Computed values

1. tetragonal SrLa2Au intermetallic (space group P4mm): r2SCAN meta-GGA small-sphere absorption in water over the 400–700 nm range 27 μm²/μm³, small-sphere absorption in water over the 700–1350 nm range 5.0 μm²/μm³
2. trigonal CoBi2O6 (cobalt bismuth oxide) (space group P-31m): r2SCAN+SOC calculated VBM–CBM gap 0.00 eV
3. LaTiPt2Al (space group I-4m2): r2SCAN meta-GGA bulk modulus B_0 129 GPa
4. AlB2N3 (space group Cm), -2% uniaxial strain along [100]: PBE0 calculated direct band gap 5.399 eV
5. tetragonal Ba2Se3 (barium selenide) (space group I41md): r2SCAN+rVV10 average electron effective mass 0.53 m0
6. YSc4O (space group Cmcm), (010) surface, ending in Y over Sc: r2SCAN meta-GGA isotropic surface stress f (tensile positive) 2.0 N/m
7. tetragonal Li14MgSi4 (lithium magnesium silicide) (space group I-42d): r2SCAN shifted to the HSE06 gap calculated optical absorption onset relative to E_g 0.21 eV, photon energy hν at the 10 per micron onset of direct absorption 1.14 eV, α_direct at λ = 589 nm 44 per μm, ideal solar cell efficiency for a 0.5 μm thick absorber with direct absorption only 8.0 %
8. tetragonal LaMoO4 (lanthanum molybdenum oxide) (space group I41/a): HSE06 hybrid DFT calculated VBM–CBM gap 1.70 eV
9. CuAsO3 (space group R-3): r2SCAN meta-GGA cell volume per atom 10.5 A^3/atom
10. junction between In0.4375Ga0.5625P0.5625Sb0.4375 and CdxMg1−xS (x = 0.8125) (substrate: InP(110)): HSE06 + SOC (remark: this method failed a lab check: barrier for electrons) CBM of Cd0.8125Mg0.1875S relative to In0.4375Ga0.5625P0.5625Sb0.4375 -0.281 eV
11. orthorhombic Sr3Ir2Zn3 intermetallic (space group Cmcm): r2SCAN meta-GGA Sr 4d projected DOS at the Fermi level (states/eV per Sr atom) 0.31, Ir 5d projected DOS at the Fermi level (states/eV per Ir atom) 0.31, Zn 3d projected DOS at the Fermi level (states/eV per Zn atom) 0.007
12. orthorhombic SnAgTeSe4 (space group Imma): HSE06 hybrid DFT calculated electronic band gap E_g with SOC included 0.00 eV
13. monoclinic La4Al2O9 (lanthanum aluminum oxide) (space group P21/c): r2SCAN+U, at the ground state's structure estimated energy separation from the Ce³⁺ 5d state to the conduction band minimum 0.20 eV
14. tetragonal Ta4Nb2Zr2SiGe3 (space group I4mm), +1.6% uniaxial strain along [001], other dimensions held: GGA-PBEsol D(E) averaged from about 0.4 eV below to about 0.4 eV above E_F 0.455 states/eV per atom, energy relative to the unstrained structure 4.771 meV/atom, uniaxial tensile stress (negative in compression) 5.529 GPa
15. orthorhombic SrCaAl intermetallic (space group Pnma): r2SCAN meta-GGA E_f -0.15 eV/atom
16. orthorhombic AgC2N3 (space group Pnma), -3% uniaxial strain along [001], other dimensions held: r2SCAN meta-GGA softest optical mode frequency at q = 0 (negative if unstable) -42.19 cm^-1, direction-averaged optical dielectric constant 3.505, long-wavelength refractive index n_∞ averaged over polarisation directions 1.872